DFT results

Mg4TeSe2S in P63/mmc, hexagonal by r2SCAN+rVV10 → net moment 0.00 μB per atom
NiAgB2F8 in P-3m1, trigonal, keeping the PdAgB2F8 lattice by DFT (r2SCAN) → net moment 0.11 μB per atom
MnNi5 in Cmmm, orthorhombic by DFT (LDA) → net moment 0.88 μB per atom
CuZnO(AsO4) in Pnnm, orthorhombic by DFT (r2SCAN) → net moment 0.00 μB per atom